DFT results

γ-P3N5 [Imm2]; r²SCAN; average P Bader charge: 3.58 e; average N Bader charge: -2.15 e
BaTeO3 [P2_1]; r²SCAN; average Ba Bader charge: 1.66 e; average Te Bader charge: 2.23 e; average O Bader charge: -1.30 e
Ba2Au4Sn3Ge [P-4m2]; r²SCAN; average Ba Bader charge: 1.32 e; average Au Bader charge: -0.93 e; average Sn Bader charge: 0.34 e; average Ge Bader charge: 0.05 e
LaNiPdGe2 [P4/nmm]; r²SCAN; average La Bader charge: 1.56 e; average Ni Bader charge: -0.48 e; average Pd Bader charge: -0.57 e; average Ge Bader charge: -0.25 e